Calculated properties

Formula & Space group & Case & Functional & Remark & Result \\
\hline
Eu3Cu2In9 & Immm & - & r2SCAN meta-GGA & the magnetic order is undecided & maximum local magnetic moment 6.92 μB; magnetisation μ_0M 0.00 T; magnitude of the spin polarisation of the Fermi-level density of states 0.00 %; magnetic energy difference ΔE = E_other − E_FM (lowest-energy other order) -1 meV per magnetic atom \\
Cd3ZnSSeTe2 & #8 & - & HSE06 hybrid DFT & - & V/N 29 Å³ per atom \\
In2Hf & #63 & - & r2SCAN meta-GGA & - & absorptive part of the interband relative permittivity at 3 eV 20; absorptive part of the interband relative permittivity at 5 eV 9.3 \\
C13H14BrN3O2 & P-1 & - & r²SCAN + spin-orbit coupling & - & r2SCAN band gap with spin-orbit coupling 3.42 eV \\
a-Al0.6P0.4O1.9 gate dielectric on InGaP2 & - & - & r2SCAN meta-GGA & a learned potential made the glass; this method failed its lab check & density of the insulating layer 2.284 g/cc; electronic contribution to the insulator's dielectric constant 2.168 \\
ZrBa2S4 & #139 & - & HSE06 hybrid DFT & - & clamped-ion dielectric permittivity ε(∞) 6.02; refraction index 2.45; optical birefringence 0.102; below-gap reflectance 0.177; electronic dipole polarizability 29.0 Å³ per formula unit \\
Sc3RhIr2Sn3 & P-62m & - & r2SCAN meta-GGA & - & ρ × λ (worst axis) 26.2 ×10⁻¹⁶ Ω m² \\
VSc2CaO6 & #1 & at T = 600 K & r²SCAN+U & - & ω at 50% κ_ph accumulation (100 nm grains) 82 cm⁻¹; ω at 90% κ_ph accumulation (100 nm grains) 252 cm⁻¹ \\
GaPtNiMn & #216 & - & r2SCAN meta-GGA & - & shortest Mn–Ni bond length 2.60 Å; shortest Ni–Ga bond length 2.60 Å; shortest Pt–Ga bond length 2.60 Å \\
NiPt2Fe8Mn & #25 & - & HSE06 hybrid DFT & doubtful & formation enthalpy -0.2 eV atom⁻¹ \\
VBa2N3 & #63 & neutral missing vanadium atom (Va_{V}), 36-site supercell, all Δμ = 0 relative to the elemental phases & r2SCAN meta-GGA & - & defect formation enthalpy ΔH_f 11.7 eV \\
Zr3Rh4Si4 & Immm & - & r2SCAN meta-GGA & - & stiffness matrix element C11 275 GPa; stiffness matrix element C12 152 GPa; stiffness matrix element C13 152 GPa; stiffness matrix element C22 321 GPa; stiffness matrix element C23 115 GPa; stiffness matrix element C33 351 GPa \\